DFT results

r²SCAN with HSE06 band edges run on Cu1 S3 Sc1 Sr1 (Cmcm), Mg-on-Cu substitution, at the defect's most favorable μ limit finished: energy of formation for net charge +1 with the electron chemical potential at the VBM = -0.14 eV, energy of formation for net charge 0 with the electron chemical potential at the VBM = 1.72 eV
HSE06 run on BaSr7MnFe7O24 (R3m) finished: theoretical single-spin-channel band gap = 1.76 eV
PBEsol run on Al4 Ni1 Zn3 (P4/mmm) finished: minimum optical phonon frequency ω_min at the Γ point (imaginary modes negative) = 26.77 cm⁻¹
r2SCAN run on C1 Cu1 Ru1 Y2 (P4/mmm) finished: volume-normalised absorption cross-section of a small spherical particle in water over 400–700 nm = 19 μm²/μm³, volume-normalised absorption cross-section of a small spherical particle in water over 700–1350 nm = 7.9 μm²/μm³